With r2SCAN+U+rVV10 shifted to the HSE06 gap, we obtain for CsKNi2Cl8 [R-3] an ordinary refractive index at 589 nm of 1.98 and a refractive index n_c at 589 nm of 1.97.

With PET-OMat-S (machine-learned potential), we obtain for the point defect Hf_Zr in ZrNb2CN2 [P-3m1, No. 164] (1 of 4 replaced) a ΔE_sub of -0.14 eV.

Calculations on FeNb5O14 [P-1] with r²SCAN yield a magnetization M of 0.00 μB/atom.

Calculations on FrSi(P2O7)F [P21, No. 4] with r²SCAN yield a number of electrons in occupied 2p states per F atom of 5.7 and a mean energy of the filled fluorine 2p states measured from the valence band edge of -3.40 eV.

With PBEsol, we obtain for Mg6Rh2Pd [P-3m1] a second-order elastic constant C33 of 158.3 GPa, a second-order elastic constant C44 of 34.57 GPa, a Poisson's ratio (Voigt–Reuss–Hill average) of 0.290, a v_L (polycrystal) of 5.141 km s⁻¹, a transverse elastic wave velocity in the polycrystal of 2.797 km s⁻¹ and an elastic Debye temperature θ_D of 364.4 K.

With r²SCAN, we obtain for orthorhombic BeSiN2 [Pna21] a mean linear expansion coefficient α at 1300 K of 7.1 10⁻⁶/K.

With HSE06 + SOC, we obtain for electrons in Ba4Hf3O10 [I4/mmm, No. 139] a S (900 K, doping 1e+18 cm⁻³) of -691 μV K⁻¹, a S (900 K, doping 1e+19 cm⁻³) of -493 μV K⁻¹, a S (900 K, doping 1e+20 cm⁻³) of -300 μV K⁻¹ and a S (900 K, doping 1e+21 cm⁻³) of -120 μV K⁻¹.

Calculations on V5B6 [Cmmm] with r²SCAN yield a formation energy from the elements of -0.89 eV atom⁻¹.